Simulation summary

Task: estimate the r²SCAN result for HoBi2O4Cl in P4/mmm.
Answer: Ho root mean square displacement (1D RMSD) at 0 K 0.031 Å, Bi root mean square displacement (1D RMSD) at 0 K 0.030 Å, O root mean square displacement (1D RMSD) at 0 K 0.055 Å and Cl root mean square displacement (1D RMSD) at 0 K 0.065 Å

Task: estimate the r2SCAN+rVV10 result for Sr2InO3Br in P4/nmm.
Answer: electron effective mass m_n* (density of states) 0.36 m_0, effective DOS N_c (T = 300 K) 5.5e+18 cm⁻³, gap to the next-higher conduction band 0.33 eV, effective mass of holes 0.87 m_0, hole DOS mass m_dh 2.2 m_0 and N_v at 300 K 8.3e+19 cm⁻³

Q: What does r²SCAN give for MgMoRh2 in P4/mmm?
A: The ε_1 at 633 nm is -1.9 and the imaginary dielectric function ε_2(633 nm) is 29.

Task: estimate the EAM (force field) result for Pd2CoAu in P4/mmm.
Answer: Voigt–Reuss–Hill shear modulus 48.24 GPa, VRH-averaged elastic modulus E 133.1 GPa, C11 267.3 GPa, C12 128.9 GPa, C13 166.8 GPa and C33 204.4 GPa

Task: estimate the PBEsol result for Ni2RhAl3 in P3m1.
Answer: C33 339.6 GPa, C44 63.30 GPa, ν_VRH 0.303, longitudinal acoustic velocity (polycrystalline average) 6.233 km/s, polycrystalline shear wave velocity 3.317 km/s and Debye temperature Θ_D from the average sound velocity 468.8 K

Task: estimate the r2SCAN+U result for Fe3TiV2(PO4)6 in P1.
Answer: elastic modulus c45 -5.2 GPa, elastic modulus c46 -0.4 GPa and elastic modulus c56 10.2 GPa

Task: estimate the PBEsol result for Ba2ScO4 in I4/mmm.
Answer: current-weighted average electron MFP ⟨ℓ⟩ at 300 K 2.1 nm and current spin polarization (majority spin positive) -100 %

Q: What does r²SCAN give for WMo2S6 in P-6m2 (remark: signs depend on the cell's orientation)?
A: The d22 (SHG) is -6.67 pm/V.

Q: What does rVV10 give for Er2CdS4 in Fd-3m?
A: The heat of formation is -1.74 eV atom⁻¹.

Task: estimate the HSE06 result for VGa in Cmcm (-1.5% biaxial strain in the (001) plane).
Answer: softest optical mode frequency at q = 0 (negative if unstable) -71.89 1/cm

Q: What does HSE06 give for La2YIn3S6 in C2/m ((010) biaxial strain, ε_∥ = +2.25%, ε_⊥ = 0)?
A: The calculated bandgap energy is 2.08 eV.

Q: What does r2SCAN+rVV10 shifted to the HSE06 gap give for LaGaTe2 in P21/m?
A: The calculated absorption onset relative to the band gap is 0.05 eV, the direct absorption onset at α = 10 μm⁻¹ is 1.89 eV, the optical absorption coefficient for vertical transitions at a wavelength of 589 nm is 15 per μm and the limiting efficiency of a 0.5-micrometre-thick solar cell based on the direct absorption spectrum is 29.4 %.

Task: estimate the r2SCAN + SOC result for holes in Ba2Ca2Bi2Se in I4/mmm (remark: The undoped crystal's own electrons and holes change the coefficient by 10 μV/K or more up to 10¹⁸ per cm³ at 600 K and up to 10¹⁹ at 900 K, and the second set's often at heavier doping and lower temperature too. Those values hang on the gap, and on giving electrons and holes the same relaxation time. r2SCAN usually makes a gap too narrow. HSE06 gives these bands a gap of 0.45 eV).
Answer: thermoelectric power at 300 K and a carrier density of 1e+18 cm⁻³ 400 uV/K, thermoelectric power at 300 K and a carrier density of 1e+19 cm⁻³ 218 uV/K, thermoelectric power at 300 K and a carrier density of 1e+20 cm⁻³ 77 uV/K and thermoelectric power at 300 K and a carrier density of 1e+21 cm⁻³ 12 uV/K

Q: What does r²SCAN give for CrHfN in P4/nmm?
A: The Fermi-level density of states g(E_F) in the presence of SOC is 0.45 per eV per atom and the atomisation energy per atom including spin-orbit effects is 5.97 eV atom⁻¹.

Task: estimate the r2SCAN+rVV10 result for Pm-3m NbRh3 (111) on top of P6_3/mmc MoTe2 (0001) (remark: this method failed a lab check: work of separation).
Answer: work of separation per unit area 1.65 J/m²

Q: What does r²SCAN give for RbKTeO4 in Ama2?
A: The hole effective mass along the a axis is 4.1 m_0 and the c-axis hole mass m_h,c is 11 m_0.

Q: What does r²SCAN give for thortveitite-type magnesium pyrophosphate?
A: The average Bader charge of Mg is 1.79 e, the average Bader charge of P is 3.92 e and the average Bader charge of O is -1.63 e.

Task: estimate the r²SCAN result for Ir4GaAl3 in P4/mmm.
Answer: shear modulus 107 GPa, Young's modulus E 281 GPa, Poisson ratio (ν) 0.31, mass density 14.1 g/cm^3, bulk modulus of elasticity 251 GPa and universal anisotropy index A^U 0.20

Task: estimate the r2SCAN+rVV10 result for P2/c ZnWO4(010) on P3221 SiO2(01-11).
Answer: work of separation per unit area 0.640 J/m², shortest nearest-neighbor distance across the interface 1.66 Å and interface dipole Δ -0.795 eV

Task: estimate the vdW-DF2 result for TaW4Ru in Cmm2.
Answer: V/N 17.1 A^3/atom

Task: estimate the r²SCAN result for NiPdPtSn in P4/nmm.
Answer: calculated electronic band gap E_g with SOC included 0.00 eV

Q: What does SevenNet-0 (machine-learned potential) give for BaSeAs2O8 in C2/m?
A: The heat of formation is -1.34 eV atom⁻¹.

Q: What does HSE06 + SOC give for electron carriers in Sr2Sn in Pnma?
A: The thermoelectric power at 900 K and a carrier density of 1e+18 cm⁻³ is -288 uV/K, the thermoelectric power at 900 K and a carrier density of 1e+19 cm⁻³ is -371 uV/K, the thermoelectric power at 900 K and a carrier density of 1e+20 cm⁻³ is -222 uV/K and the thermoelectric power at 900 K and a carrier density of 1e+21 cm⁻³ is -102 uV/K.

Task: estimate the rMS-RPBEl result for Ba3La in I4/mmm.
Answer: heat of formation 0.21 eV atom⁻¹

Q: What does r²SCAN give for Y2MgZrO6 in P2_1/c?
A: The ε_∞ is 4.09, the ionic dielectric constant is 18.7, the refraction index is 2.02, the birefringence Δn is 0.059, the reflectance R (hν < E_g) is 0.115 and the clamped-ion polarisability is 14.8 Å³ per formula unit.

Task: estimate the r2SCAN+rVV10 result for KRaP in Pnma.
Answer: E_above_hull 0.0 meV per atom, crystal binding energy relative to isolated atoms 2.84 eV atom⁻¹, mass density 4.17 g/cm^3 and formation enthalpy with spin-orbit coupling -0.794 eV atom⁻¹

Task: estimate the r2SCAN+rVV10 result for Tl2YAcSe4 in P2/m.
Answer: barycentre of the filled part of the Ac 5f band referenced to the valence band edge E_v -2.26 eV, occupation n_4p per Se atom 4.6 and barycentre of the filled part of the Se 4p band referenced to the valence band edge E_v -2.32 eV

Task: estimate the PBEsol result for CuIn4AlS8 in P-42m (at the lattice parameters of CuIn4AlSe8).
Answer: softest optical mode frequency at q = 0 (negative if unstable) 50.71 1/cm

Q: What does r²SCAN give for Sc4Cu3Ga in R-3m?
A: The heat of formation is -0.38 eV atom⁻¹.

Task: estimate the r²SCAN result for ScTi3Sn2C2 in P3m1.
Answer: calculated bandgap energy 0.00 eV

Q: What does r²SCAN give for PuNiIr in Imma?
A: The ratio of absorption cross-section to particle volume for a small sphere suspended in water at wavelengths of 400 to 700 nm is 13 μm²/μm³ and the ratio of absorption cross-section to particle volume for a small sphere suspended in water at wavelengths of 700 to 1350 nm is 3.3 μm²/μm³.

Task: estimate the Boltzmann equation in PET-MAD, on a structure that the potential relaxed and DFT didn't result for CoZnIn2 in P4_2/mnm (temperature: 300) (remark: without scattering by electrons).
Answer: κ_ph,b (300 K, MLIP + BTE) 2.28 W/mK and lattice thermal conductivity κ_L in the c direction at 300 K from the phonon BTE with a machine learning interatomic potential 2.31 W/mK